Computed values

Q: What does DFT-HSE06 give for rhombohedral InGa4P2As3 [R3m]?
A: The unit cell volume (hexagonal axes, 30 atoms) is 688.9 Å³ and the volume per atom is 22.96 Å³.

Task: estimate the DFT-PBE result for hexagonal Gd3CHSe2 [P63/mmc].
Answer: cell volume (Z = 2) 273.1 Å³ and volume per atom 19.51 Å³

Q: What does r2SCAN+rVV10 give for cubic Cs4SnGe3Cl12 [Im-3m]?
A: The volume of the conventional unit cell (40 atoms) is 1196 Å³.

Task: estimate the rigid-ion Morse (force field) result for Al2ZnO4 spinel [Fd-3m].
Answer: volume of the conventional unit cell (Z = 8) 522.0 Å³

Q: What does DFT-r2SCAN give for trigonal Ba2Zr6N9 [P-31m]?
A: The volume of the unit cell is 256.4 Å³, the number of atoms in the cell is 17 and the volume per atom is 15.08 Å³.

Task: estimate the DFT-HSE06 result for tetragonal Ba3NiO4 [I4/mmm].
Answer: unit-cell volume (16 atoms) 275.3 Å³ and volume per atom 17.21 Å³

Task: estimate the r2SCAN+U result for Ba3TiTa2O9 [P-1].
Answer: volume of the unit cell 207.3 Å³ and number of formula units Z 1

Q: What does MACE-MPA-0 (machine-learned potential) give for Ni8N [Fm-3m]?
A: The unit cell volume is 373.0 Å³ and the number of atoms in the cell is 36.

Q: What does DFT-r2SCAN give for orthorhombic LiCa3Cu2As3 [Amm2]?
A: The volume of the unit cell is 348.8 Å³ and the number of formula units Z is 2.

Task: estimate the vdW-DF3-opt2 result for hexagonal LiO [P63/mmc].
Answer: volume of the conventional unit cell (8 atoms) 64.78 Å³ and volume per atom 8.098 Å³

Task: estimate the DFT-r2SCAN result for monoclinic Li2InAlSe3S [Cm].
Answer: cell volume (16 atoms) 376.7 Å³

Q: What does rev-vdW-DF2 give for monoclinic HfTaTeSSe2 [C2/m]?
A: The unit cell volume is 579.8 Å³ and the number of formula units Z is 4.

Q: What does DFT-HSE06 give for orthorhombic SnHfO4 [Pmmm]?
A: The unit-cell volume (Z = 2) is 147.9 Å³.

Q: What does PBE+D3(BJ) give for 3R-indium monoselenide?
A: The volume of the conventional unit cell (hexagonal axes, Z = 6) is 351.5 Å³ and the volume per atom is 29.29 Å³.

Q: What does DFT-PBEsol give for Li4GeO4 [Cmcm]?
A: The volume of the unit cell is 344.2 Å³ and the number of formula units Z is 4.

Task: estimate the DFT-HSE06 result for hexagonal Ba2Ag2AsSb [P-6m2].
Answer: cell volume V 179.8 Å³ and number of atoms in the cell 6

Task: estimate the MACE-MPA-0 (machine-learned potential) result for orthorhombic Pb3S2Se [Immm].
Answer: cell volume 339.0 Å³ and number of atoms in the cell 12

Task: estimate the DFT-HSE06 result for tetragonal Nb2Mo2VCr3C4 [I4mm].
Answer: volume of the conventional unit cell (Z = 2) 267.3 Å³ and volume per atom 11.14 Å³

Task: estimate the DFT-r2SCAN result for tetragonal FeBeSi [I4mm].
Answer: unit-cell volume (Z = 2) 57.18 Å³

Q: What does DFT-r2SCAN give for cubic Ni9Be3Si4 [Pm-3m]?
A: The unit cell volume (Z = 1) is 159.5 Å³.

Q: What does rev-vdW-DF2 give for hexagonal Al2NP [P-6m2]?
A: The volume of the unit cell is 81.41 Å³ and the number of formula units Z is 1.

Task: estimate the B3LYP result for rock-salt rubidium hydride.
Answer: volume of the conventional unit cell 225.4 Å³ and number of formula units Z 4

Task: estimate the optPBE-vdW result for monoclinic Ta2ReTe3S3 [Cm].
Answer: conventional cell volume 432.4 Å³ and number of atoms in the cell 18

Task: estimate the DFT-r2SCAN result for orthorhombic Y11Co4In9 [Cmmm].
Answer: unit-cell volume 1148 Å³ and number of formula units Z 2